{"compound": "ZnNi5Y12", "space_group": "Immm, orthorhombic", "method": "r²SCAN", "second-order elastic constant C44 [GPa]": 26.3, "second-order elastic constant C55 [GPa]": 22.5, "second-order elastic constant C66 [GPa]": 20.8}
{"compound": "hodgkinsonite (Zn2MnSiO6H2)", "method": "r2SCAN+U", "second-order elastic constant C11 [GPa]": 111, "second-order elastic constant C12 [GPa]": 61.3, "second-order elastic constant C13 [GPa]": 53.5, "second-order elastic constant C22 [GPa]": 177, "second-order elastic constant C23 [GPa]": 77.8, "second-order elastic constant C33 [GPa]": 134}
{"compound": "In2GeS4", "space_group": "Pnma, orthorhombic", "method": "r²SCAN", "second-order elastic constant C11 [GPa]": 53.3, "second-order elastic constant C12 [GPa]": 26.3, "second-order elastic constant C13 [GPa]": 31.0, "second-order elastic constant C22 [GPa]": 103, "second-order elastic constant C23 [GPa]": 32.6, "second-order elastic constant C33 [GPa]": 80.9}
{"compound": "C14H11ClN2OS", "space_group": "P-1", "method": "r2SCAN+rVV10", "second-order elastic constant C44 [GPa]": 7.9, "second-order elastic constant C55 [GPa]": 6.6, "second-order elastic constant C66 [GPa]": 5.3, "second-order elastic constant C14 [GPa]": 0.6, "second-order elastic constant C15 [GPa]": 0.1, "second-order elastic constant C16 [GPa]": 0.0}
{"compound": "CaAl2O7B2", "space_group": "R-3c, rhombohedral", "method": "r²SCAN", "second-order elastic constant C11 [GPa]": 211, "second-order elastic constant C12 [GPa]": 71.6, "second-order elastic constant C13 [GPa]": 67.7, "second-order elastic constant C33 [GPa]": 162, "second-order elastic constant C44 [GPa]": 20.1, "second-order elastic constant C14 [GPa]": -9.4}
{"compound": "SnTi4C2As", "space_group": "P-6m2, hexagonal", "method": "r²SCAN", "second-order elastic constant C11 [GPa]": 295, "second-order elastic constant C12 [GPa]": 90.3, "second-order elastic constant C13 [GPa]": 92.4, "second-order elastic constant C33 [GPa]": 307, "second-order elastic constant C44 [GPa]": 121}
{"compound": "VMgP2O7", "space_group": "P21/c, monoclinic", "method": "r2SCAN+U", "second-order elastic constant C46 [GPa]": -23.4}
{"compound": "Ba2N2Se", "space_group": "C2/c", "method": "r2SCAN+rVV10", "second-order elastic constant C11 [GPa]": 75.9, "second-order elastic constant C12 [GPa]": 38.8, "second-order elastic constant C13 [GPa]": 29.9, "second-order elastic constant C22 [GPa]": 68.1, "second-order elastic constant C23 [GPa]": 20.7, "second-order elastic constant C33 [GPa]": 81.6}
{"compound": "In2CaBa2As4", "space_group": "C2/m, monoclinic", "method": "r2SCAN+rVV10", "second-order elastic constant C11 [GPa]": 70.0, "second-order elastic constant C12 [GPa]": 23.7, "second-order elastic constant C13 [GPa]": 22.8, "second-order elastic constant C22 [GPa]": 97.9, "second-order elastic constant C23 [GPa]": 27.9, "second-order elastic constant C33 [GPa]": 83.9}
{"compound": "C18H12Lu2O14", "space_group": "P-1, triclinic", "method": "r2SCAN+rVV10", "second-order elastic constant C11 [GPa]": 56.8, "second-order elastic constant C12 [GPa]": 28.8, "second-order elastic constant C13 [GPa]": 31.2, "second-order elastic constant C22 [GPa]": 57.9, "second-order elastic constant C23 [GPa]": 26.6, "second-order elastic constant C33 [GPa]": 104}
{"compound": "AuPS4", "space_group": "P-1", "method": "r2SCAN+rVV10", "second-order elastic constant C24 [GPa]": 15.0, "second-order elastic constant C25 [GPa]": -13.6, "second-order elastic constant C26 [GPa]": -13.5, "second-order elastic constant C34 [GPa]": 14.2, "second-order elastic constant C35 [GPa]": -15.3, "second-order elastic constant C36 [GPa]": -13.8}
{"compound": "δ-yttrium(III) sulfide", "method": "r²SCAN", "second-order elastic constant C11 [GPa]": 133, "second-order elastic constant C12 [GPa]": 41.9, "second-order elastic constant C13 [GPa]": 55.8, "second-order elastic constant C22 [GPa]": 120, "second-order elastic constant C23 [GPa]": 43.9, "second-order elastic constant C33 [GPa]": 105}
{"compound": "Zr2Hf3N4", "space_group": "C2/m, monoclinic", "method": "r²SCAN", "second-order elastic constant C44 [GPa]": 119, "second-order elastic constant C55 [GPa]": 113, "second-order elastic constant C66 [GPa]": 133, "second-order elastic constant C15 [GPa]": -0.5, "second-order elastic constant C25 [GPa]": 6.2, "second-order elastic constant C35 [GPa]": 0.1}
{"compound": "manganese tungstate", "space_group": "P21/c, monoclinic", "method": "r2SCAN+U", "second-order elastic constant C44 [GPa]": 146, "second-order elastic constant C55 [GPa]": 81.8, "second-order elastic constant C66 [GPa]": 118, "second-order elastic constant C15 [GPa]": 20.5, "second-order elastic constant C25 [GPa]": -28.5, "second-order elastic constant C35 [GPa]": -14.3}
{"compound": "W2YbLiO8", "space_group": "P2/c, monoclinic", "method": "r²SCAN", "second-order elastic constant C44 [GPa]": 33.1, "second-order elastic constant C55 [GPa]": 47.2, "second-order elastic constant C66 [GPa]": 59.9, "second-order elastic constant C15 [GPa]": -9.4, "second-order elastic constant C25 [GPa]": 22.1, "second-order elastic constant C35 [GPa]": -4.5}
{"compound": "Hg3Te2Se", "space_group": "Imm2", "method": "r2SCAN+rVV10", "second-order elastic constant C44 [GPa]": 19.6, "second-order elastic constant C55 [GPa]": 19.1, "second-order elastic constant C66 [GPa]": 7.1}
{"compound": "HfMnAu4", "space_group": "C2/m", "method": "r²SCAN", "second-order elastic constant C44 [GPa]": 82.2, "second-order elastic constant C55 [GPa]": 45.7, "second-order elastic constant C66 [GPa]": 69.9, "second-order elastic constant C15 [GPa]": 4.7, "second-order elastic constant C25 [GPa]": -6.5, "second-order elastic constant C35 [GPa]": 24.3}
{"compound": "silver metavanadate", "space_group": "R-3, rhombohedral", "method": "r²SCAN", "second-order elastic constant C15 [GPa]": 4.4}
{"compound": "Ir2Ni3Fe2", "space_group": "C2/m, monoclinic", "method": "r²SCAN", "second-order elastic constant C44 [GPa]": 144, "second-order elastic constant C55 [GPa]": 88.4, "second-order elastic constant C66 [GPa]": 140, "second-order elastic constant C15 [GPa]": -17.6, "second-order elastic constant C25 [GPa]": -3.8, "second-order elastic constant C35 [GPa]": 43.7}
{"compound": "GaInZrMg", "space_group": "Pmmm, orthorhombic", "method": "r²SCAN", "second-order elastic constant C11 [GPa]": 167, "second-order elastic constant C12 [GPa]": 52.2, "second-order elastic constant C13 [GPa]": 56.8, "second-order elastic constant C22 [GPa]": 155, "second-order elastic constant C23 [GPa]": 36.7, "second-order elastic constant C33 [GPa]": 159}
{"compound": "Au2Mg2Sr", "space_group": "I4/mmm, tetragonal", "method": "r²SCAN", "second-order elastic constant C11 [GPa]": 72.0, "second-order elastic constant C12 [GPa]": 44.3, "second-order elastic constant C13 [GPa]": 47.0, "second-order elastic constant C33 [GPa]": 93.5, "second-order elastic constant C44 [GPa]": 22.0, "second-order elastic constant C66 [GPa]": 21.3}
{"compound": "Au2GeS3", "space_group": "Cmc21, orthorhombic", "method": "r2SCAN+rVV10", "second-order elastic constant C44 [GPa]": 36.3, "second-order elastic constant C55 [GPa]": 12.3, "second-order elastic constant C66 [GPa]": 6.0}
{"compound": "NiCu2O4", "space_group": "C2/m, monoclinic", "method": "r2SCAN+U", "remark": "elastically unstable", "second-order elastic constant C44 [GPa]": -124, "second-order elastic constant C55 [GPa]": 28.0, "second-order elastic constant C66 [GPa]": 29.8, "second-order elastic constant C15 [GPa]": -10.0, "second-order elastic constant C25 [GPa]": 8.4, "second-order elastic constant C35 [GPa]": -20.8}
{"compound": "ZnGeTeO6", "space_group": "P312, trigonal", "method": "r²SCAN", "second-order elastic constant C11 [GPa]": 335, "second-order elastic constant C12 [GPa]": 156, "second-order elastic constant C13 [GPa]": 74.7, "second-order elastic constant C33 [GPa]": 192, "second-order elastic constant C44 [GPa]": 44.1, "second-order elastic constant C15 [GPa]": 12.4}
{"compound": "Zn3Ni4Mn", "space_group": "R-3m, rhombohedral", "method": "r²SCAN", "second-order elastic constant C11 [GPa]": 297, "second-order elastic constant C12 [GPa]": 114, "second-order elastic constant C13 [GPa]": 82.2, "second-order elastic constant C33 [GPa]": 328, "second-order elastic constant C44 [GPa]": 58.3, "second-order elastic constant C14 [GPa]": -45.1}
{"compound": "La2AgAl5", "space_group": "Cmcm", "method": "r²SCAN", "second-order elastic constant C44 [GPa]": 27.2, "second-order elastic constant C55 [GPa]": 57.4, "second-order elastic constant C66 [GPa]": 41.7}
{"compound": "Nb3SiC", "space_group": "Cmcm, orthorhombic", "method": "r²SCAN", "second-order elastic constant C11 [GPa]": 365, "second-order elastic constant C12 [GPa]": 176, "second-order elastic constant C13 [GPa]": 152, "second-order elastic constant C22 [GPa]": 311, "second-order elastic constant C23 [GPa]": 157, "second-order elastic constant C33 [GPa]": 442}
{"compound": "Ag2CuZr", "space_group": "Pmm2, orthorhombic", "method": "r²SCAN", "second-order elastic constant C44 [GPa]": 65.4, "second-order elastic constant C55 [GPa]": 51.9, "second-order elastic constant C66 [GPa]": 56.3}
{"compound": "C6H6CdN4O4", "space_group": "P-1, triclinic", "method": "r2SCAN+rVV10", "second-order elastic constant C24 [GPa]": 2.4, "second-order elastic constant C25 [GPa]": 1.4, "second-order elastic constant C26 [GPa]": 0.7, "second-order elastic constant C34 [GPa]": 4.3, "second-order elastic constant C35 [GPa]": -5.9, "second-order elastic constant C36 [GPa]": 0.8}
{"compound": "GaCdAgTe3", "space_group": "Cm, monoclinic", "method": "r2SCAN+rVV10", "second-order elastic constant C11 [GPa]": 75.6, "second-order elastic constant C12 [GPa]": 30.1, "second-order elastic constant C13 [GPa]": 35.9, "second-order elastic constant C22 [GPa]": 67.0, "second-order elastic constant C23 [GPa]": 36.7, "second-order elastic constant C33 [GPa]": 67.7}
{"compound": "AlPdNiZr", "space_group": "P-3m1, trigonal", "method": "r²SCAN", "second-order elastic constant C11 [GPa]": 243, "second-order elastic constant C12 [GPa]": 128, "second-order elastic constant C13 [GPa]": 111, "second-order elastic constant C33 [GPa]": 238, "second-order elastic constant C44 [GPa]": 53.1, "second-order elastic constant C14 [GPa]": -12.7}
{"compound": "VW5Ir6", "space_group": "Immm", "method": "r²SCAN", "second-order elastic constant C11 [GPa]": 501, "second-order elastic constant C12 [GPa]": 229, "second-order elastic constant C13 [GPa]": 306, "second-order elastic constant C22 [GPa]": 604, "second-order elastic constant C23 [GPa]": 231, "second-order elastic constant C33 [GPa]": 502}